| Crystal | Space group | Functional | Result |
|---|---|---|---|
| InIrSe3 | R-3 | r2SCAN+rVV10 and r2SCAN | Froehlich coupling parameter of the electron polaron 0.338; e⁻ polaron binding energy 4.5 meV; polaron mass for electrons 0.14 mₑ; hole Fröhlich coupling constant 1.18; hole-polaron binding energy E_b 16 meV; effective LO phonon energy ħω_LO 13 meV |
| KAsO3 | P-1 | r²SCAN | Froehlich coupling parameter of the electron polaron 4.27; e⁻ polaron binding energy 153 meV; polaron mass for electrons 1.7 mₑ; effective LO phonon energy ħω_LO 34 meV |
| MgPdO3 | R3c | r²SCAN | Froehlich coupling parameter of the electron polaron 0.416; e⁻ polaron binding energy 30 meV; polaron mass for electrons 1.5 mₑ; hole Fröhlich coupling constant 0.530; hole-polaron binding energy E_b 38 meV; polaron-renormalized hole effective mass 2.3 mₑ |
| Ti3SnO8 | P2 | r²SCAN | Froehlich coupling parameter of the electron polaron 2.55; e⁻ polaron binding energy 228 meV; polaron mass for electrons 3.1 mₑ; hole Fröhlich coupling constant 3.30; hole-polaron binding energy E_b 298 meV |
| Na2Pd3O4 | Immm | r²SCAN | Froehlich coupling parameter of the electron polaron 1.46; e⁻ polaron binding energy 64 meV; polaron mass for electrons 2.8 mₑ; effective LO phonon energy ħω_LO 44 meV |
| RuBi4Br2 | C2/m | r2SCAN+rVV10 and r2SCAN | Froehlich coupling parameter of the electron polaron 0.989; e⁻ polaron binding energy 16 meV; effective LO phonon energy ħω_LO 16 meV |
| CaSi2O5 | P-1 | r²SCAN | Froehlich coupling parameter of the electron polaron 1.99; e⁻ polaron binding energy 172 meV; polaron mass for electrons 0.69 mₑ; hole Fröhlich coupling constant 5.97; effective LO phonon energy ħω_LO 84 meV |
| matlockite-type BaClF | P4/nmm | r²SCAN | Froehlich coupling parameter of the electron polaron 3.68; e⁻ polaron binding energy 125 meV; polaron mass for electrons 1.3 mₑ; hole Fröhlich coupling constant 7.51; effective LO phonon energy ħω_LO 32 meV |
| InGeF7 | P2_1 | r²SCAN | Froehlich coupling parameter of the electron polaron 3.55; e⁻ polaron binding energy 176 meV; polaron mass for electrons 0.98 mₑ; hole Fröhlich coupling constant 15.6; effective LO phonon energy ħω_LO 47 meV |
| Y2AgBiO6 | R3 | r²SCAN | Froehlich coupling parameter of the electron polaron 1.71; e⁻ polaron binding energy 92 meV; polaron mass for electrons 0.74 mₑ; hole Fröhlich coupling constant 5.51; effective LO phonon energy ħω_LO 52 meV |
| TiSnO4 | I41md | r²SCAN | Froehlich coupling parameter of the electron polaron 2.62; e⁻ polaron binding energy 202 meV; polaron mass for electrons 1.9 mₑ; hole Fröhlich coupling constant 3.22; hole-polaron binding energy E_b 251 meV; polaron-renormalized hole effective mass 3.6 mₑ |
| BaMo3O10 | P2_1/c | r²SCAN | Froehlich coupling parameter of the electron polaron 4.70; e⁻ polaron binding energy 238 meV; effective LO phonon energy ħω_LO 50 meV |